According to SevenNet-0 (machine-learned potential), MgPb3Se2Te2 (R3m) ((10-10) plane strained biaxially by +2%) has a V/N of 31 Å^3/atom.
At the HSE06, with r2SCAN's spin-orbit correction level, Nb6LiCl19 (Pmma) shows a calculated absorber band gap in the cell of 1.68 eV.
According to r2SCAN+rVV10, C2/m NbAs2(001) on Pm-3m VIr3(110) has a work of separation W_sep of 4.15 J/m2, a minimum distance across the interface d_min of 2.36 Å and a ΔΦ (NbAs2 relative to VIr3) of -0.65 eV.
According to r2SCAN meta-GGA, GaNiY2Ge5 (Amm2) has a magnitude of the Ga quadrupole coupling constant of 42.8 MHz and a highest nuclear quadrupole resonance frequency of gallium of 22.9 MHz.
According to r2SCAN meta-GGA, Vac_Ir^× in Ir3Mo (P63/mmc) (at the Ir-rich extreme) has an unrelaxed defect formation energy of 2.68 eV and a total moment difference (final − initial) of 0.0 μ_B.
At the r2SCAN meta-GGA level, a random alloy of Gd0.5Y0.5NbO4 (C2/c) shows a V/N of 13 Å^3/atom.
At the r2SCAN+rVV10 level, K3AgPu2S6 (C2/m) shows a hole effective mass along [100] of 1.2 m₀, a mh* along b of 7.4 m₀ and a mh* (⊥ ab plane) of 34 m₀.
At the r2SCAN+U level, Fe5CrP6O24 (R3) shows an energy separation to the next valence band of the same spin of 0.00 eV and an energy separation between the spin-up and spin-down valence-band maxima of 0.59 eV.
According to r2SCAN meta-GGA, Zn5Ca2Si (Cmcm) has a R at λ = 450 nm of 56 %, a R at λ = 550 nm of 59 %, a R at λ = 633 nm of 56 % and a R at λ = 650 nm of 57 %.
At the r2SCAN meta-GGA level, BiCu on amorphous ZrO2 (remark: a learned potential made the glass) shows a work function of the metal surface exposed by separating the interface of 4.138 eV and a work per unit area to separate the interface without relaxation of 0.228 J/m2.
According to r2SCAN meta-GGA, the (110) face of SnNi6Y12 (Im-3) (terminated by half a plane of Sn, with YNi beneath) has a γ_surf of 1.1 J/m2.
According to r2SCAN meta-GGA, HfCu2SeS2 (C2/m) has a density of states effective mass for electrons of 1.0 m₀, an effective density of states in the conduction band at 300 K of 2.6e+19 per cm³, an energy difference between the first and second conduction bands of 0.52 eV, a hole mass of 0.73 m₀, a mdh* of 0.99 m₀ and an effective density of states at the valence band edge at 300 K of 2.5e+19 per cm³.
In the lab, YF3 (Pnma) shows a formation enthalpy of -410.7 kcal/mol (orthorhombic, 298 K). At the DFT-LDA level, orthorhombic YF3 (Pnma) shows a formation energy of -4.4 eV/atom.
At the r2SCAN meta-GGA level, Rh2LaGe2 (P4/nmm) shows a formation energy of -0.9 eV/atom.
According to HSE06 hybrid DFT, Ag2BaGeS4 (I-42m) has a formation energy of -0.9 eV/atom.
At the r2SCAN meta-GGA level, RhRuSr2Ge2 (P-4m2) shows an average interband contribution to Im(ε) in the 800–2500 nm range of 17.
According to r2SCAN meta-GGA, ordered ZrW0.5Mo1.5 (R-3m) has a formation energy of -0.1 eV/atom.
At the r2SCAN meta-GGA level, Sr2RhCu3Ge4 (P-4m2) shows a mean atoms-in-molecules (AIM) charge on Sr of 1.38 e, a mean atoms-in-molecules (AIM) charge on Rh of -0.69 e, a mean atoms-in-molecules (AIM) charge on Cu of -0.23 e and a mean atoms-in-molecules (AIM) charge on Ge of -0.34 e.
At the r2SCAN meta-GGA level, TlRb2Cs2Br5 (C2) shows a formation energy of -1.9 eV/atom.
According to HSE06 hybrid DFT, Vac_Ti^× in Nb2AlTiC4 (P-1) (32-atom supercell) has a density of electronic states g(E) within roughly 0.4 eV on either side of the Fermi level of 0.186 states/eV per atom.
According to r2SCAN+rVV10, UBa4S6 (R-3c) has a total magnetic moment per atom of 0.0 μ_B/atom.
According to HSE06+BSE, GaLuCsF7 (Amm2) (remark: doubtful) has a binding energy of the first direct exciton of 1.632 eV and a refractive index at λ = 589 nm from the Bethe–Salpeter equation of 1.622.
According to r2SCAN+rVV10, Pd3P2Se6S2 (P-3m1) has a ⟨V_Bader⟩(Pd) of 19.2 Å3, a ⟨V_Bader⟩(P) of 13.1 Å3, a ⟨V_Bader⟩(Se) of 27.9 Å3 and a ⟨V_Bader⟩(S) of 33.5 Å3.
At the r2SCAN meta-GGA level, CoMgSi2 (Cmcm) shows a V/N of 14 Å^3/atom.